* nickel thorium chloride (NiTh6Cl15) (space group Im-3m): r2SCAN+rVV10 electric field gradient V_zz at Ni 4.10 ×10²¹ V/m², nickel electric field gradient (EFG) asymmetry parameter 0.08, abs(C_Q) for Ni 16.1 MHz, highest nuclear quadrupole resonance frequency of nickel 8.04 MHz, electric field gradient V_zz at Th -17.7 ×10²¹ V/m², thorium electric field gradient (EFG) asymmetry parameter 0.10
* Mo4Rh5Zn (space group P4/mmm): DFT (r2SCAN) electric field gradient V_zz at Zn 0.01 ×10²¹ V/m²
* LaAl3H12 (space group R-3m): DFT (r2SCAN) electric field gradient V_zz at La 1.95 ×10²¹ V/m², lanthanum electric field gradient (EFG) asymmetry parameter 0.00, abs(C_Q) for La 9.72 MHz, highest nuclear quadrupole resonance frequency of lanthanum 2.08 MHz, electric field gradient V_zz at Al -5.76 ×10²¹ V/m², aluminum electric field gradient (EFG) asymmetry parameter 0.21
* SrCaOTe (space group P4/nmm): DFT (r2SCAN) electric field gradient V_zz at Sr -5.12 ×10²¹ V/m², strontium electric field gradient (EFG) asymmetry parameter 0.00, abs(C_Q) for Sr 37.8 MHz, highest nuclear quadrupole resonance frequency of strontium 6.29 MHz, electric field gradient V_zz at Ca 5.84 ×10²¹ V/m², calcium electric field gradient (EFG) asymmetry parameter 0.00